DFT results

crystal	space group	method	result
In5La6Sc	#10	r²SCAN	elastic constant (C46) 7.8 GPa
CaYAuSi3	Fmmm	r²SCAN	elastic constant (C11) 222 GPa; elastic constant (C12) 36.4 GPa; elastic constant (C13) 78.9 GPa; elastic constant (C22) 122 GPa; elastic constant (C23) 40.9 GPa; elastic constant (C33) 218 GPa